First-principles data

C12H7LaN2O7 (Cc) by r2SCAN with spin–orbit coupling → valence spin splitting 1 meV, conduction spin splitting 0.00 meV
argyrodite Cu8SiSe6 (Pmn21) by r2SCAN with spin–orbit coupling → valence spin splitting 0.00 meV, valence spin splitting coefficient α 0.19 eV Å, conduction spin splitting 0.00 meV, conduction spin splitting coefficient α 0.10 eV Å
Cs2CdCl2F2 (I4/mmm) by r2SCAN with spin–orbit coupling → valence spin splitting 0.00 meV, valence spin splitting coefficient α 0.00 eV Å, conduction spin splitting 0.00 meV, conduction spin splitting coefficient α 0.00 eV Å
C2H2KN5O2 (P21/c) by r2SCAN with spin–orbit coupling → valence spin splitting 0.00 meV, valence spin splitting coefficient α 0.00 eV Å, conduction spin splitting 0.00 meV, conduction spin splitting coefficient α 0.00 eV Å
ordered Cs1.5K0.5CdSn (Pm) by r2SCAN with spin–orbit coupling → valence spin splitting 16 meV, valence spin splitting coefficient α 0.11 eV Å, conduction spin splitting 0.00 meV, conduction spin splitting coefficient α 0.10 eV Å
Pb3V2O8 (P21/c) by r2SCAN with spin–orbit coupling → valence spin splitting 0.00 meV, valence spin splitting coefficient α 0.00 eV Å, conduction spin splitting 0.00 meV, conduction spin splitting coefficient α 0.00 eV Å
C30H26F8S2 (P-1) by r2SCAN with spin–orbit coupling → valence spin splitting 0.00 meV, valence spin splitting coefficient α 0.00 eV Å, conduction spin splitting 0.00 meV, conduction spin splitting coefficient α 0.00 eV Å
AlSbTe3 (P21/m) by r2SCAN with spin–orbit coupling → valence spin splitting 0.00 meV, valence spin splitting coefficient α 0.00 eV Å, conduction spin splitting 0.00 meV, conduction spin splitting coefficient α 0.00 eV Å